r²SCAN+U run on SrW2O6 (C2/m) (remark: the magnetic order is undecided) finished: total magnetic moment = 2.00 μB/formula unit
HSE06 run on MgO2Sr (P63/mmc) finished: magnetic moment = 0.00 μB/formula unit
r²SCAN+rVV10 run on Na4P2Se6 (P1) finished: magnetic moment = 0.00 μB/formula unit
r2SCAN run on NiZnO2 (P-4m2) (remark: not the ground state) finished: total spin moment = 0.00 μB per formula unit
r2SCAN run on gadolinium oxytelluride (I4/mmm) (remark: other calculations of this phase find no net moment) finished: total spin moment per formula unit = 14.0 μB
r²SCAN+rVV10 run on F5PZn4 (P21) finished: total magnetic moment per formula unit = 0.00 μB
PBEsol run on Heusler VNi2Sn (Fm-3m) (remark: not the ground state) finished: magnetic moment = 0.60 μB/formula unit
r2SCAN run on tetragonal triiron boride (I-4) finished: total spin moment = 7.3 μB/formula unit